First-principles data

At the DFT-r2SCAN level, Y2FeC2 (space group C2/m, #12) shows an elastic stiffness constant C11 of 198 GPa, an elastic stiffness constant C12 of 55.1 GPa, an elastic stiffness constant C13 of 36.2 GPa, an elastic stiffness constant C22 of 256 GPa, an elastic stiffness constant C23 of 43.5 GPa and an elastic stiffness constant C33 of 195 GPa.
According to DFT-r2SCAN, Ca2Pt4Ga3Si (space group P-4m2, #115) has a Fermi-level density of states of 0.44 per eV per atom.
According to PBE0, an oxygen–silicon divacancy (V_O–V_Si) in disilicon dinitride oxide (space group Cmc21, #36) (remark: v_O–v_Si(-3) may not be converged; v_O–v_Si(-4) may not be converged) has a trap level Et − Ev (3−/4−) of 6.01 eV.
At the DFT-r2SCAN level, Nb5Pt4Zn (space group P4/mmm) shows a 4d-projected local density of states at the Fermi level per eV per niobium atom of 0.70, a 5d-projected local density of states at the Fermi level per eV per platinum atom of 0.30 and a 3d-projected local density of states at the Fermi level per eV per zinc atom of 0.021.